DFT results

compound & symmetry & case & functional & remark & result \\
\hline
HfPd6Cu2 intermetallic & C2/m & - & DFT (r2SCAN) & - & energy above hull 75 meV/atom; cohesive energy 4.70 eV/atom; states at Fermi level 0.33 per eV per atom; unenhanced Sommerfeld coefficient 7.02 mJ/(mol K²); density 11.83 g/cm³; formation energy with spin-orbit coupling -0.393 eV/atom \\
ZrPt7Si2 (zirconium platinum silicide) & I4/mmm & - & DFT (r2SCAN) & - & energy above hull 3 meV/atom; cohesive energy 6.42 eV/atom; states at Fermi level 0.21 per eV per atom; unenhanced Sommerfeld coefficient 5.0 mJ/(mol K²); density 15.94 g/cm³; formation energy with spin-orbit coupling -0.897 eV/atom \\
ordered In0.5Ga0.5P0.5As0.5 & P3m1 & - & PET-OMAD-S (machine-learned potential) & - & entropy at 298.15 K 66.98 J/(mol K) \\
Sr3AlTi2O9 (strontium aluminum titanium oxide) & P-3m1 & - & DFT (r2SCAN) & - & energy above hull 25 meV/atom; cohesive energy 6.19 eV/atom; states at Fermi level 0.28 per eV per atom; unenhanced Sommerfeld coefficient 10.1 mJ/(mol K²); density 5.05 g/cm³ \\
NiGa2Al6 & P-62m & - & DFT (r2SCAN) & - & energy above hull 34 meV/atom; cohesive energy 3.70 eV/atom; states at Fermi level 0.19 per eV per atom; unenhanced Sommerfeld coefficient 3.96 mJ/(mol K²); density 4.20 g/cm³ \\
Sc6MnZn5 intermetallic & Immm & - & DFT (r2SCAN) & - & energy above hull 28 meV/atom; cohesive energy 3.23 eV/atom; states at Fermi level 0.84 per eV per atom; unenhanced Sommerfeld coefficient 23.8 mJ/(mol K²); density 4.82 g/cm³ \\
KCuUSe4 & P21/m & - & r²SCAN+rVV10 & - & energy above hull 43 meV/atom; cohesive energy 4.21 eV/atom; states at Fermi level 0.20 per eV per atom; unenhanced Sommerfeld coefficient 3.29 mJ/(mol K²); density 6.26 g/cm³; formation energy with spin-orbit coupling -1.090 eV/atom \\
LiTi2N3 & Immm & - & first-order quasi-harmonic phonons in HSE06 (with r²SCAN's k-mesh correction) & - & mean linear thermal expansion at 300 K by HSE06 12.7 10⁻⁶/K; mean linear thermal expansion from 300 to 1000 K by HSE06 14.6 10⁻⁶/K; mean Grüneisen parameter at 300 K by HSE06 2.58; thermal pressure coefficient at 300 K by HSE06 8.27 MPa/K; Reuss bulk modulus at 300 K by HSE06 211.4 GPa; heat capacity at constant pressure at 300 K by HSE06 110.4 J/(mol K) \\
LuCuSe2 (lutetium copper selenide) & C2/m & - & DFT (r2SCAN) & - & lowest optical phonon at the zone centre (negative if imaginary) 53.13 cm⁻¹; mean linear thermal expansion coefficient at 300 K 14.63 10⁻⁶/K; mean Grüneisen parameter at 300 K 1.402; heat capacity at constant pressure at 300 K 97.96 J/(mol K); entropy at 298.15 K 158.04 J/(mol K) \\
Ba2Hf3O8 (barium hafnium oxide) & C2/m & - & DFT (r2SCAN) & - & isochoric heat capacity (50 K) 60 J/(mol K); isochoric heat capacity (100 K) 125 J/(mol K); isochoric heat capacity (200 K) 214 J/(mol K); isochoric heat capacity (298 K) 261 J/(mol K); isochoric heat capacity (600 K) 306 J/(mol K); isochoric heat capacity (1000 K) 317 J/(mol K) \\
Ba3AlSn2 intermetallic & Pnma & - & DFT (r2SCAN) & - & energy above hull 55 meV/atom; cohesive energy 3.36 eV/atom; states at Fermi level 0.19 per eV per atom; unenhanced Sommerfeld coefficient 2.70 mJ/(mol K²); density 4.74 g/cm³; formation energy with spin-orbit coupling -0.655 eV/atom \\
BaNiGe3 (barium nickel germanide) & Fmm2 & - & PBEsol+DMFT & - & electronic heat capacity coefficient γ 4.575 mJ/(mol K²) \\
CuCrHfS4 (copper chromium hafnium sulfide) & Imma & - & DFT (r2SCAN) & - & vibrational entropy (50 K) 18.9 J/(mol K); vibrational entropy (100 K) 59.5 J/(mol K); vibrational entropy (200 K) 138.6 J/(mol K); vibrational entropy (298 K) 198.1 J/(mol K); vibrational entropy (600 K) 312.9 J/(mol K); vibrational entropy (1000 K) 400.4 J/(mol K) \\
Ce4Rh4Si3 (cerium rhodium silicide) & C2/c & - & DFT (r2SCAN) & - & energy above hull 0.0 meV/atom; cohesive energy 5.69 eV/atom; states at Fermi level 0.87 per eV per atom; unenhanced Sommerfeld coefficient 22.4 mJ/(mol K²); density 8.05 g/cm³ \\
Y2NiPt intermetallic & Pmc2_1 & - & DFT (r2SCAN) & - & energy above hull 0.0 meV/atom; cohesive energy 5.51 eV/atom; states at Fermi level 0.67 per eV per atom; unenhanced Sommerfeld coefficient 6.28 mJ/(mol K²); density 8.46 g/cm³; formation energy with spin-orbit coupling -0.857 eV/atom \\
CrIr5 intermetallic & P-62m & - & PBEsol+DMFT & - & electronic heat capacity coefficient γ 10.674 mJ/(mol K²) \\
CaNi6P4 & P-6m2 & - & DFT (r2SCAN) & - & energy above hull 75 meV/atom; cohesive energy 4.60 eV/atom; states at Fermi level 0.48 per eV per atom; unenhanced Sommerfeld coefficient 12.4 mJ/(mol K²); density 6.41 g/cm³ \\
ordered W0.2Mo0.8 & C2/m & - & DFT (r2SCAN) & - & energy above hull 3 meV/atom; cohesive energy 6.10 eV/atom; states at Fermi level 0.52 per eV per atom; unenhanced Sommerfeld coefficient 1.22 mJ/(mol K²); density 12.01 g/cm³; formation energy with spin-orbit coupling 0.005 eV/atom \\
Tl3U3SnS8 (thallium uranium tin sulfide) & R-3m & - & r²SCAN+rVV10 & - & energy above hull 54 meV/atom; cohesive energy 4.76 eV/atom; states at Fermi level 0.26 per eV per atom; unenhanced Sommerfeld coefficient 9.2 mJ/(mol K²); density 6.72 g/cm³; formation energy with spin-orbit coupling -1.178 eV/atom \\
monoclinic perovskite BiScO3 & - & - & DFT (r2SCAN) & - & isochoric heat capacity (50 K) 21.0 J/(mol K); isochoric heat capacity (100 K) 45.5 J/(mol K); isochoric heat capacity (200 K) 83.0 J/(mol K); isochoric heat capacity (298 K) 101.0 J/(mol K); isochoric heat capacity (600 K) 118.0 J/(mol K); isochoric heat capacity (1000 K) 122.0 J/(mol K) \\
Fe2RhIr intermetallic & P4/mmm & - & DFT (r2SCAN) & - & energy above hull 6 meV/atom; cohesive energy 5.68 eV/atom; states at Fermi level 0.25 per eV per atom; unenhanced Sommerfeld coefficient 2.40 mJ/(mol K²); density 12.7 g/cm³; formation energy with spin-orbit coupling -0.205 eV/atom \\
HfPd4Zn3 intermetallic & Pmma & - & DFT (r2SCAN) & - & energy above hull 20 meV/atom; cohesive energy 4.03 eV/atom; states at Fermi level 0.28 per eV per atom; unenhanced Sommerfeld coefficient 5.28 mJ/(mol K²); density 11.09 g/cm³; formation energy with spin-orbit coupling -0.627 eV/atom \\
ordered Y3SiTe0.5Se1.5 & C2/m & - & r²SCAN+rVV10 & - & energy above hull 35 meV/atom; cohesive energy 5.52 eV/atom; states at Fermi level 0.29 per eV per atom; unenhanced Sommerfeld coefficient 4.08 mJ/(mol K²); density 5.24 g/cm³; formation energy with spin-orbit coupling -1.659 eV/atom \\
ordered Ta0.5Nb0.5As0.5Sb0.5 & Imm2 & - & PBEsol+DMFT & - & electronic heat capacity coefficient γ 1.368 mJ/(mol K²) \\
Zr5CuAl2 & Pbam & - & DFT (r2SCAN) & - & energy above hull 83 meV/atom; cohesive energy 5.21 eV/atom; states at Fermi level 0.87 per eV per atom; unenhanced Sommerfeld coefficient 16.40 mJ/(mol K²); density 5.99 g/cm³ \\
Cu2CdGeTeS3 & Cm & - & DFT (r2SCAN) & - & isochoric heat capacity (50 K) 66.4 J/(mol K); isochoric heat capacity (100 K) 122.4 J/(mol K); isochoric heat capacity (200 K) 170.4 J/(mol K); isochoric heat capacity (298 K) 184.8 J/(mol K); isochoric heat capacity (600 K) 196.0 J/(mol K); isochoric heat capacity (1000 K) 198.4 J/(mol K) \\
Nb3Cr & R-3m & - & DFT (r2SCAN) & - & energy above hull 130 meV/atom; cohesive energy 5.57 eV/atom; states at Fermi level 0.86 per eV per atom; unenhanced Sommerfeld coefficient 8.16 mJ/(mol K²); density 8.16 g/cm³ \\
NiTe5 (nickel telluride) & P2/m & - & PBEsol+DMFT & - & electronic heat capacity coefficient γ 7.038 mJ/(mol K²) \\
In2Te5 (indium telluride) & I4/m & - & DFT (PBEsol) & - & mean linear thermal expansion coefficient at 300 K 11.44 10⁻⁶/K; thermal expansion coefficient across the c axis at 300 K 9.687 10⁻⁶/K; thermal expansion coefficient along the c axis at 300 K 14.95 10⁻⁶/K; mean Grüneisen parameter at 300 K 0.547; heat capacity at constant pressure at 300 K 171.71 J/(mol K); entropy at 298.15 K 336.91 J/(mol K) \\
a-Si19.4Al10.8Zr3.7B3.4O52.6N10 & - & - & r²SCAN+rVV10 & a learned potential made the glass & vibrational entropy at 300 K 1.65 k_B per atom; zero-point energy 100 meV/atom \\
AgAu5 intermetallic & Cm & - & DFT (r2SCAN) & - & energy above hull 15 meV/atom; cohesive energy 3.36 eV/atom; states at Fermi level 0.28 per eV per atom; unenhanced Sommerfeld coefficient 3.96 mJ/(mol K²); density 17.25 g/cm³; formation energy with spin-orbit coupling -0.023 eV/atom \\
IrNiO4 (iridium nickel oxide) & - & (010) thin film, thickness ≈ 12 Å, indexed as {110} in the underlying tetragonal cell, C substituted for the outermost O & PBEsol+DMFT & - & electronic heat capacity coefficient γ 20.910 mJ/(mol K²) \\